First-principles data

[MACE-MPA-0 (machine-learned potential)] SrFe2PbO6 [P4/mmm]: unit cell volume (10 atoms) = 122.6 Å³
[rVV10] triclinic SnGe3O4 [P1]: unit cell volume (8 atoms) = 140.3 Å³
[PBEsol] monoclinic Ga2GeTe4 [C2/m]: unit cell volume = 385.6 Å³, number of atoms in the cell = 14
[HSE06+D3] 2-MnP4: cell volume = 137.3 Å³, number of atoms in the cell = 10, volume per atom = 13.73 Å³
[r2SCAN+U] monoclinic Ca7Cu16PdO32 [P2]: volume of the unit cell (56 atoms) = 605.9 Å³, volume per atom = 10.82 Å³
[PBE] A15 V3Ge [Pm-3n]: unit cell volume (8 atoms) = 107.9 Å³
[r2SCAN] monoclinic In2NbO3 [P2_1]: cell volume (Z = 4) = 399.1 Å³
[PBEsol] hexagonal ScGaAlN3 [P6_3mc]: unit-cell volume = 143.9 Å³, number of formula units Z = 2
[r2SCAN] cubic MnTe [Fm-3m] (remark: doubtful): cell volume (8 atoms) = 202.6 Å³, volume per atom = 25.32 Å³
[r2SCAN+rVV10] cubic InGa3Sb4 [I-43m]: unit cell volume (64 atoms) = 1913 Å³
[r2SCAN] Lu3GeN3O2 [Fmm2]: unit cell volume = 861.7 Å³, number of formula units Z = 8
[PBEsol] trigonal Ga5AlAs4Bi2 [P3m1]: volume of the unit cell = 306.0 Å³, number of formula units Z = 1